Simulation summary

N12 predicts that tetragonal Ga8CuCoRh6 (I4/mmm) (remark: another spin order may be lower) has a magnetic moment of 0.52 μB/formula unit.
r²SCAN predicts that MgAl2GeP4 (Pc) has a magnetic moment per formula unit of 0.00 μB.